DFT results

MnVO4 (Pnc2); r²SCAN; conventional cell volume (Z = 2) 114.8 Å³; volume per atom 9.570 Å³
Ba2MgMoN4 (P3121); PBEsol; volume of the conventional unit cell 432.0 Å³; number of formula units Z 3
CuGaW4 (I422, tetragonal); MACE-MPA-0 (machine-learned potential); conventional cell volume (Z = 2) 177.9 Å³
InPdZn (I4/mmm, tetragonal); r²SCAN; unit cell volume (Z = 4) 210.4 Å³; volume per atom 17.53 Å³
AlCoNb2S2 (Pm, monoclinic); PBEsol; unit cell volume 88.76 Å³; number of atoms in the cell 6
IrPtRh2 (I4/mmm, tetragonal); r²SCAN+SOC; volume of the unit cell (Z = 2) 113.7 Å³
Ag8Cl6Te (R-3, rhombohedral); r²SCAN; unit-cell volume (hexagonal axes, Z = 3) 1032 Å³
Cu3O4Sr (Pm-3n, cubic); SevenNet-l3i5 (machine-learned potential); cell volume V 185.8 Å³; number of atoms in the cell 16
CoK4O4 (P42/nmc, tetragonal); r²SCAN+U; unit cell volume (18 atoms) 317.5 Å³
IrLaZn (Imma, orthorhombic); HSE06; cell volume V 231.8 Å³; number of atoms in the cell 12
Ga3InP2Sb2 (R3m, rhombohedral); HISS+SOC; conventional cell volume (hexagonal axes) 608.1 Å³; number of formula units Z 3
InPt2Zr (Pmmm, orthorhombic); HSE06; unit-cell volume 74.08 Å³; number of formula units Z 1; volume per atom 18.52 Å³